K3OsO4(OH)2 in P2_1/m, No. 11 was studied in r2SCAN, where its hole mass (along b) equals 9.0 m_e, its hole mass (at 9° from a) equals 9.9 m_e and its hole mass (at 9° from the normal to the ab plane) equals 41 m_e. silicon carbide in P3m1, No. 156 was studied in r2SCAN, where its hole mass (in the ab plane) equals 0.78 m_e and its hole mass (along c) equals 1.6 m_e. In the lab, SiC (4H, P63mc) shows a hole mass of 0.66 m_e (in the basal plane) and a hole mass of 1.75 m_e (along c, 298 K). Within r2SCAN, SrMgZn2O4 in I-42m, No. 121 is found to have a hole mass (in the ab plane) of 1.9 m_e and a hole mass (along c) of 4.7 m_e. Pr4O4(AsO4)Br in P42/m was studied in r2SCAN, where its hole mass (in the ab plane) equals 3.3 m_e. RbCeS2 in R-3m was studied in r2SCAN+rVV10, where its hole mass (in the ab plane) equals 23 m_e. Within r2SCAN+rVV10, CsNaPtSb2 in Cmcm, No. 63 is found to have a hole mass (along c) of 0.25 m_e, a hole mass (along b) of 3.3 m_e and a hole mass (along a) of 6.1 m_e. Within r2SCAN+rVV10, Cs3Rb(O2)4 in I-42m, No. 121 is found to have a hole mass (in the ab plane) of 9.9 m_e. Within r2SCAN+rVV10, C12H13Cl3N4O in P-1, No. 2 is found to have a hole mass (along a) of 2.0 m_e and a hole mass (at 7° from b) of 42 m_e. Li7AmO6 in R3, No. 146 was studied in r2SCAN, where its hole mass (in the ab plane) equals 24 m_e and its hole mass (along c) equals 6.2 m_e. Pb(HF)2(AsF6)2 in P-1, No. 2 was studied in r2SCAN+rVV10, where its hole mass (at 9° from [1−10]) equals 4.3 m_e, its hole mass (at 15° from [111]) equals 29 m_e and its hole mass (at 18° from [11−1]) equals 40 m_e. Within r2SCAN+U, Na2WF6 in P4_2/mnm, No. 136 is found to have a hole mass (in the ab plane) of 16 m_e and a hole mass (along c) of 21 m_e. Within r2SCAN, NaSr2DyF8 in I-4m2, No. 119 is found to have a hole mass (in the ab plane) of 2.8 m_e and a hole mass (along c) of 14 m_e.